PET-MAD-S 1.6 (machine-learned potential) gives La4YGa5 in P4/mmm (remark: doubtful: it relaxed to a cell whose proportions differ from the given one's by over 8%; without LO-TO splitting) a highest-frequency Γ mode without LO–TO splitting of 149 cm^-1.
HSE06 gives Hf2ZrVN4 in Pmmm (remark: without LO-TO splitting) a highest-frequency Γ mode without LO–TO splitting of 569 cm^-1.
PBEsol gives MgCoAl4O8 in F-43m (remark: without LO-TO splitting) a highest-frequency Γ mode without LO–TO splitting of 747 cm^-1.
r2SCAN predicts that Nd2WO6 in P212121 (remark: without LO-TO splitting) has a highest-frequency Γ mode without LO–TO splitting of 830 cm^-1.
r2SCAN gives RbLi2PBr6 in R-3 (remark: without LO-TO splitting) a highest-frequency Γ mode without LO–TO splitting of 340 cm^-1.
r2SCAN gives KNb(PO4)2 in C2/c (remark: without LO-TO splitting) a highest-frequency Γ mode without LO–TO splitting of 1283 cm^-1.
HSE06 predicts that Ti4ZnInP2 in P-6m2 (remark: without LO-TO splitting) has a highest-frequency Γ mode without LO–TO splitting of 434 cm^-1.
MACE-MPA-0 (machine-learned potential) predicts that Cr3Al in Pm-3n (remark: without LO-TO splitting) has a highest-frequency Γ mode without LO–TO splitting of 369 cm^-1.